First-principles data

Formula & Space group & System & Theory & Remark & Formation energy [eV/atom] & experiment \\
\hline
In2GaBP3Sb & Amm2 & - & TM & doubtful: the cell isn't fully relaxed & 0.0 & - \\
Au2ZnSiS4 & Pmn21 & - & PET-MAD-S 1.6 (machine-learned potential) & - & -0.5 & - \\
BaSrAg2Te2F2 & P4mm & - & DFT (r2SCAN) & - & -2.2 & - \\
ZrNi3P2 & C2/m & - & DFT (r2SCAN) & - & -0.9 & - \\
Al3As2N & Cmc21 & - & DFT-PBEsol & - & -0.7 & - \\
Pd2P & Cmc21 & - & AM05 & doubtful: it includes the strain energy of another functional's geometry & -0.5 & - \\
WRu6Ti5 & Cmmm & - & optB86b-vdW & doubtful: it includes the strain energy of another functional's geometry & -0.6 & - \\
KTi4N5 & R-3m & - & DFT (r2SCAN) & - & -1.6 & - \\
Ba2LiAg3Sn4 & P-4m2 & - & DFT (r2SCAN) & - & -0.4 & - \\
MgNbRh2 & I4/mmm & - & DFT (r2SCAN) & - & -0.6 & - \\
CdZn3S3Te & P3m1 & - & hybrid DFT (HSE06) & - & -0.8 & - \\
rock-salt YbAs & - & - & r²SCANh & - & -1.3 & formation enthalpy = -61.8 kcal/mol (NaCl structure) \\
Bi2I4O13 & P212121 & - & DFT-PBEsol & - & -0.7 & - \\
Zn7Se3Te4 & R3m & - & DFT (r2SCAN) & - & -0.7 & - \\
ScMgAu6 & C2/m & - & DFT (r2SCAN) & - & -0.5 & - \\
Sr2AmVO6 & Fm-3m & - & DFT (r2SCAN) & - & -3.0 & - \\
Sc4AuGa3 & P4/mmm & - & DFT (r2SCAN) & - & -0.7 & - \\
GeO2 & C2/m & - & DFT (r2SCAN) & - & -1.7 & GeO2 (phase not stated): formation enthalpy = -580 kJ/mol (298 K) \\
paraelectric SbSI & Pnma & - & DFT (r2SCAN) & - & -0.4 & SbSI (phase not stated): formation enthalpy = -25.4 kcal/mol (vapour pressure measurement) \\
Ta4ReSe10 & Cm & - & hybrid DFT (HSE06) & doubtful: it includes the strain energy of another functional's geometry & -0.9 & - \\
ordered AlTe0.5Se0.5 & P-6m2 & - & r²SCAN+rVV10 & - & -0.6 & - \\
Zr5NiZn4 & P4/mmm & - & MACE-MPA-0 (machine-learned potential) & - & -0.3 & - \\
SnSi5N8 & F-43m & - & DFT (r2SCAN) & - & -0.8 & - \\
PbCuAsO4 & P2/c & - & r²SCAN+U+rVV10 & - & -1.3 & - \\
MnCrB4 & P6/mmm & 2:2 superlattice & DFT-PBEsol & - & -0.4 & - \\
Mg11Ni2Mn7Ge10O40 & R-3m & - & r²SCAN+U & - & -2.3 & - \\
CaTiIrO6 & P-31c & - & DFT (r2SCAN) & - & -2.2 & - \\
ordered Hf0.5Ti0.5Si2 & Amm2 & - & DFT (r2SCAN) & - & -0.5 & - \\
Fe3WO6 & Pa-3 & - & r²SCAN+U & - & -1.8 & - \\
Zn0.246Mg0.754O & Fm-3m & randomly mixed alloy & DFT (r2SCAN) & - & -2.6 & - \\
Ca4PdAu3 & Pmm2 & - & DFT (r2SCAN) & - & -0.8 & - \\
Hf6Zn6N & Fd-3m & - & DFT (r2SCAN) & - & -0.6 & - \\